First-principles data

## PdSe [P4<sub>2</sub>/m]
r2SCAN+rVV10 results
transmittance of daylight through a film 10 nm thick: 26 %
plasmonic quality −ε1/ε2 at 633 nm: 0.00
reflectance at 633 nm: 49 %
contrast of the reflectance between polarisations at 633 nm: 0 points